DFT results

Crystal  Space group  Theory  Remark  Result
Cu2ZnSiTe3S  No. 8  DFT (r2SCAN)  -  dominant Raman mode frequency 221 cm^-1; percentage of the total Raman spectral area in the strongest line 43; scattering efficiency of the strongest Raman-active phonon 14000 ×10⁻⁹ per cm per sr; total Raman scattering efficiency S 33000 ×10⁻⁹ per cm per sr; orientationally averaged clamped-ion permittivity 9.95
Ba3Ca3As4P2  No. 189  r2SCAN+rVV10  -  calculated Eg^dir 0.94 eV
Sr3Hg2  No. 127  DFT (r2SCAN)  -  V/N 36 Å³/atom
LiPa3O8  No. 221  DFT (r2SCAN)  -  calculated Eg 2.8 eV
RbCuSbCl6  No. 1  r2SCAN+U+rVV10  -  magnitude of CQ(Cu) 70.1 MHz; max. NQR freq. (Cu) 35.1 MHz; EFG Vzz (Sb) -14.7 ×10²¹ V/m²; asymmetry parameter of the electric field gradient at Sb 0.59; magnitude of CQ(Sb) 193 MHz; max. NQR freq. (Sb) 54.8 MHz
K2ZnCoF6  No. 123  hybrid DFT (HSE06)  -  calculated Eg^dir 5.11 eV
(010)-oriented BaSr2O3 surface  No. 70  DFT (r2SCAN)  -  surface energy 0.5 J/m²
Sc2TiO  No. 194  OFR2  -  ΔEf -1.5 eV/atom
Zr2TiGe  No. 63  DFT (PBEsol)  -  V/N 18 Å³/atom
K3Pb2PaO6  No. 164  DFT (r2SCAN)  -  ΔE(VB1–VB2) 0.22 eV
melt-quenched amorphous Ni0.57Ta0.43  -  DFT (r2SCAN)  a learned potential made the glass; this method failed its lab check  κ_tot at 600 K 9.62 W m⁻¹ K⁻¹
I-42m Ag2BaGeS4(001) on Pm-3m CsPbF3(100)  -  r2SCAN+rVV10  -  work of interfacial separation 0.46 J/m²; minimum distance across the interface d_min 2.57 Å; interfacial dipole shift 1.50 eV